First-principles data

According to PBEsol+D3, ordered Cd₀.₂Hg₀.₈Te (I-4m2) has a cell volume V (20 atoms) of 686.2 Å³ and a volume per atom of 34.31 Å³.

According to PET-OMAD-S (machine-learned potential), Ag2Al2STeSe2 (C2) has a cell volume V of 391.7 Å³ and a number of formula units Z of 2.

According to DFT (r2SCAN), SrCaLaH₇ (P3m1) has a cell volume V (Z = 1) of 134.3 Å³ and a volume per atom of 13.43 Å³.

According to DFT (r2SCAN), SrSc₂Pt₉ (R-3m) has a cell volume V (hexagonal axes) of 646.9 Å³ and a number of formula units Z of 3.

At the r2SCAN+rVV10 level, PbYCuS3 (Cmcm) shows a cell volume V (Z = 4) of 512.2 Å³.

According to DFT (r2SCAN), Mg₃Zr₂S₅ (P6₃/mmc) has a cell volume V of 352.6 Å³, a number of atoms in the cell of 20 and a volume per atom of 17.63 Å³.

At the rev-vdW-DF2 level, zinc-blende mercuric oxide (remark: doubtful) shows a cell volume V of 145.8 Å³ and a number of atoms in the cell of 8.

According to DFT (r2SCAN), Na₃NpO₄ (Fmmm) has a cell volume V of 844.8 Å³ and a number of formula units Z of 8.

At the r2SCAN+rVV10 level, NiSc₂O (R3m) shows a cell volume V (hexagonal axes, 12 atoms) of 164.7 Å³.

According to SevenNet-l3i5 (machine-learned potential), CaZnSn2O6 (R3) has a cell volume V (hexagonal axes, Z = 3) of 387.8 Å³.

According to DFT (r2SCAN), AuPdCo₆In₄ (P3m1) has a cell volume V of 182.4 Å³ and a number of atoms in the cell of 12.

At the r2SCAN+U level, Na2FeAlMo2O10 (P-1) shows a cell volume V (Z = 1) of 193.0 Å³.

According to DFT (r2SCAN), HfTa4Sb4 (I4/m) has a cell volume V of 387.3 Å³ and a number of atoms in the cell of 18.

According to PET-OMat-S (machine-learned potential), C15 HfV₂ has a cell volume V (Z = 8) of 390.6 Å³.

According to HISS+SOC, Ba₂ZnCd₃Al₂Si₂ (C2) has a cell volume V of 475.0 Å³ and a number of formula units Z of 2.

According to SevenNet-0 (machine-learned potential), Hf₅Ga₃ (P6₃/mcm) has a cell volume V of 317.5 Å³ and a number of atoms in the cell of 16.